Computed values

1. Li2SnGeTe4 (space group Fmm2, #42): PBEsol (remark: doubtful: it relaxed to a cell whose proportions differ from the given one's by over 8%) lowest zone-center optical phonon frequency (negative if imaginary) 32.46 cm⁻¹
2. NiPtGeO6 (space group Cm, #8): G0W0+BSE E_opt (first bright exciton) 2.380 eV
3. Ba3PtZrS6 (space group Cc, #9): r2SCAN V/N 26.6 A^3/atom
4. HfZr2Pt3Ni3Zn3 (space group Imm2, #44): r2SCAN computed E_gap 0.00 eV